First-principles data

We ran r2SCAN+rVV10 on KMo3Te3 (P63/m) and found that its reflectance (λ = 450 nm) is 43 %, its reflectance (λ = 550 nm) is 40 %, its reflectance (λ = 633 nm) is 38 % and its reflectance (λ = 650 nm) is 38 %.

When Sr2Pt2In (C2/c) is calculated with DFT (r2SCAN), the C11 is 105 GPa, the C12 is 43.1 GPa, the C13 is 58.8 GPa, the C22 is 98.3 GPa, the C23 is 47.0 GPa and the C33 is 112 GPa.

We ran r2SCAN+rVV10 on Na(110) on SiC(10−10) (4H structure) and found that its interface spacing is 1.57 Å.

We ran DFT (r2SCAN) on the (001) face of La$_2$HfO$_5$ (Pnma, orthorhombic) and found that its surface energy γ is 1.00 J m-2.